Computed values

Within r²SCAN+rVV10 with HSE06 band edges, the Fe(110)/Nb2O5(110) interface is found to have an electron barrier of 0.489 eV.

the Fm-3m PtSn2(110)/Cmce BaSiN2(010) interface was studied in r²SCAN+rVV10 with HSE06 band edges (remark: this method failed a lab check: a barrier's change between two metals on one substrate), where its electron barrier equals 3.67 eV and its hole barrier equals 0.46 eV.

the V3Pt/Si(111) interface was studied in r²SCAN with HSE06 band edges (remark: this method failed its lab check), where its electron barrier equals 0.38 eV and its hole barrier equals 0.74 eV.

Within r²SCAN+rVV10 with HSE06 band edges, the TiN(001)/baddeleyite-type ZrO2(111) interface is found to have an electron barrier of 0.70 eV. In the lab, TiN on ZrO2 shows a Schottky barrier for electrons of 2 eV (film, in ZrO2/SrO/ZrO2 capacitor stack, approximate, internal photoemission).

Within r²SCAN+rVV10 with HSE06 band edges, the Fd-3m SrPd2(100)/P42/nmc HfO2(001) interface (remark: this method failed a lab check: a barrier's change between two metals on one substrate) is found to have an electron barrier of 1.73 eV and a hole barrier of 4.57 eV.

Within r²SCAN+rVV10 with HSE06 band edges, the P6/mmm TaB2(0001)/I41/amd TiO2(112) interface (remark: this method failed a lab check: a barrier's change between two metals on one substrate) is found to have an electron barrier of 0.20 eV and a hole barrier of 3.39 eV.

the P21/m ZrTe3(001)/R-3c AlF3(11-20) interface was studied in r²SCAN+rVV10 with HSE06 band edges (remark: this method failed a lab check: a barrier's change between two metals on one substrate), where its electron barrier equals 2.09 eV and its hole barrier equals 8.65 eV.

monolayer MoTe2 on ZrC(100) was studied in r²SCAN+rVV10 with HSE06 band edges (remark: this method failed a lab check: a barrier's change between two contacts, against spectra), where its electron barrier equals 0.347 eV and its hole barrier equals 1.03 eV.

Within r²SCAN with HSE06 band edges, the Zn/BeTe(001) interface (remark: this method failed a lab check: a barrier's change between two contacts on one III–V crystal; this method failed a lab check: a barrier's change between two nitrides or other such compounds on Si or Ge) is found to have an electron barrier of 1.60 eV and a hole barrier of 0.81 eV.

Within r²SCAN+rVV10 with HSE06 band edges, the Fm-3m Ag(100)/Fd-3m Ge(100) interface (remark: this method failed a lab check: a barrier's change between two metals on one substrate) is found to have an electron barrier of 0.635 eV and a hole barrier of 0.0356 eV. As measured, Ag on Ge has a Schottky barrier for electrons of 0.54 eV (300 K).

Within r²SCAN, Pt substituting for Ti at the TiSi(001)/Si(111) interface (1.95×10¹⁴ per cm²) (remark: another sort of site lies lower; an idealized interface; this method failed its lab check) is found to have an electron barrier of 0.63 eV and a hole barrier of 0.14 eV.

the ZrSi2/O-terminated diamond(110) interface was studied in r²SCAN with HSE06 band edges (remark: this method failed its lab check), where its electron barrier equals 3.63 eV and its hole barrier equals 1.67 eV.

Within r²SCAN+rVV10 with HSE06 band edges, Fm-3m Ag(110) on Amm2 La4O4Se3(110) (remark: this method failed a lab check: a barrier's change between two metals on one substrate) is found to have an electron barrier of 0.821 eV and a hole barrier of 1.41 eV.

the P-62m TaN(11-20)/I4/mmm Ba3In2O6(001) interface was studied in r²SCAN+rVV10 with HSE06 band edges (remark: this method failed a lab check: a barrier's change between two metals on one substrate), where its electron barrier equals -0.25 eV and its hole barrier equals 2.37 eV.

the Cr(110)/β-gallia-type Ga2O3(100) interface was studied in r²SCAN+rVV10 with HSE06 band edges, where its electron barrier equals 0.133 eV.

P4/mmm NbRu(101) on I4/mcm CsN3(112) was studied in r²SCAN+rVV10 with HSE06 band edges (remark: this method failed a lab check: a barrier's change between two metals on one substrate), where its electron barrier equals 1.72 eV and its hole barrier equals 3.68 eV.